DFT results

Q: What does r2SCAN+rVV10 give for C5H8N6O [P-1]?
A: The mean Bader basin volume (C) is 6.5 Å³, the mean Bader basin volume (H) is 3.1 Å³, the mean Bader basin volume (O) is 19.4 Å³ and the mean Bader basin volume (N) is 15.3 Å³.

Q: What does r²SCAN give for NaLiMgGe [F-43m]?
A: The mean Bader basin volume (Na) is 9.2 Å³, the mean Bader basin volume (Li) is 4.0 Å³, the mean Bader basin volume (Mg) is 8.6 Å³ and the mean Bader basin volume (Ge) is 52.0 Å³.

Task: estimate the r2SCAN+rVV10 result for KBaVS4 [P21/m].
Answer: mean Bader basin volume (K) 21.8 Å³, mean Bader basin volume (Ba) 26.1 Å³, mean Bader basin volume (V) 9.5 Å³ and mean Bader basin volume (S) 33.4 Å³

Task: estimate the r2SCAN+rVV10 result for Fr4O5At [I4].
Answer: mean Bader basin volume (Fr) 37.8 Å³, mean Bader basin volume (O) 17.2 Å³ and mean Bader basin volume (At) 17.3 Å³

Q: What does r2SCAN+rVV10 give for Li(O2)4 [R-3m]?
A: The mean Bader basin volume (Li) is 3.0 Å³ and the mean Bader basin volume (O) is 12.7 Å³.

Q: What does r²SCAN give for cubic perovskite barium bismuth oxide?
A: The mean Bader basin volume (Ba) is 24.7 Å³, the mean Bader basin volume (Bi) is 14.0 Å³ and the mean Bader basin volume (O) is 14.9 Å³.

Q: What does r²SCAN give for LaWFe11 [Imm2]?
A: The mean Bader basin volume (La) is 19.6 Å³, the mean Bader basin volume (W) is 16.9 Å³ and the mean Bader basin volume (Fe) is 13.0 Å³.

Task: estimate the r²SCAN result for Bi5Nb2O12 [C2/m].
Answer: mean Bader basin volume (Bi) 18.3 Å³, mean Bader basin volume (Nb) 9.6 Å³ and mean Bader basin volume (O) 14.5 Å³

Q: What does r2SCAN+rVV10 give for C26H30O10 [P-1]?
A: The mean Bader basin volume (C) is 8.5 Å³, the mean Bader basin volume (H) is 6.2 Å³ and the mean Bader basin volume (O) is 15.2 Å³.

Task: estimate the r²SCAN result for Pd12Ag3Sb [P4/mmm].
Answer: mean Bader basin volume (Pd) 15.7 Å³, mean Bader basin volume (Ag) 15.0 Å³ and mean Bader basin volume (Sb) 16.4 Å³

Q: What does r²SCAN give for ordered Sr0.8Ca0.2F2 [I4/m]?
A: The mean Bader basin volume (Sr) is 16.2 Å³, the mean Bader basin volume (Ca) is 11.8 Å³ and the mean Bader basin volume (F) is 15.5 Å³.

Q: What does r²SCAN give for Sc4SnBiN2 [P-6m2]?
A: The mean Bader basin volume (Sc) is 11.0 Å³, the mean Bader basin volume (Sn) is 31.6 Å³, the mean Bader basin volume (Bi) is 31.7 Å³ and the mean Bader basin volume (N) is 15.7 Å³.

Q: What does r²SCAN give for ordered Zr0.75Ti0.25Au [P4mm]?
A: The mean Bader basin volume (Zr) is 16.8 Å³, the mean Bader basin volume (Ti) is 13.4 Å³ and the mean Bader basin volume (Au) is 22.4 Å³.

Task: estimate the r²SCAN result for Sc2Rh5GaB2 [P4/mbm].
Answer: mean Bader basin volume (Sc) 9.8 Å³, mean Bader basin volume (Rh) 16.9 Å³, mean Bader basin volume (Ga) 12.2 Å³ and mean Bader basin volume (B) 7.5 Å³

Task: estimate the r²SCAN result for Sc3Se2 [Pnma].
Answer: mean Bader basin volume (Sc) 14.2 Å³ and mean Bader basin volume (Se) 28.6 Å³

Task: estimate the r²SCAN result for CaLaCu [Cmcm].
Answer: mean Bader basin volume (Ca) 27.1 Å³, mean Bader basin volume (La) 39.8 Å³ and mean Bader basin volume (Cu) 26.2 Å³